We ran DFT (r2SCAN) on RbB2AsO6 [No. 122] and found that its volume of the unit cell is 1902 Å³, its number of atoms in the cell is 160 and its volume per atom is 11.89 Å³. We ran DFT (PBEsol) on Li3Cl2F [No. 139] and found that its conventional cell volume (12 atoms) is 170.2 Å³. When CdBeSSe [No. 160] is calculated with DFT (PBEsol), the conventional cell volume (hexagonal axes) is 246.8 Å³, the number of atoms in the cell is 12 and the volume per atom is 20.57 Å³. We ran HISS on Cu5Hg2Al [No. 69] and found that its cell volume (Z = 4) is 460.6 Å³. When KScTi2O6 [No. 15] is calculated with r2SCAN+D3(BJ)-ATM, the cell volume V (Z = 4) is 625.5 Å³. We ran DFT (PBEsol) on Ag2MnSeO6 [R3] and found that its cell volume V (hexagonal axes, 30 atoms) is 351.0 Å³. When K2ClI [No. 166] is calculated with DFT (r2SCAN), the unit-cell volume (hexagonal axes) is 448.9 Å³, the number of formula units Z is 3 and the volume per atom is 37.40 Å³. When Na2Ir3CuB4 [No. 5] is calculated with DFT (PBE), the cell volume is 282.8 Å³ and the number of formula units Z is 2. When Pb5SnS4Se2 [No. 164] is calculated with DFT (r2SCAN), the volume of the conventional unit cell (Z = 1) is 326.6 Å³. When MgHg3Sn2Se8 [C2] is calculated with DFT (PBE), the volume of the conventional unit cell is 835.2 Å³ and the number of formula units Z is 2. We ran DFT (PBE) on Cd2SeTe [No. 156] and found that its unit cell volume is 132.0 Å³ and its number of formula units Z is 1. We ran DFT (r2SCAN) on GdZrNi2As2 [No. 194] and found that its volume of the conventional unit cell is 206.4 Å³ and its number of formula units Z is 2.